Simulation summary

Calculations on Cu<sub>7</sub>Si<sub>2</sub> in C2/c with DFT-r2SCAN yield a cell volume V (36 atoms) of 418.0 Å³.
Calculations on RbKSiSeS2 in C2/m with r²SCAN+rVV10 yield a volume of the conventional unit cell of 699.4 Å³ and a number of atoms in the cell of 24.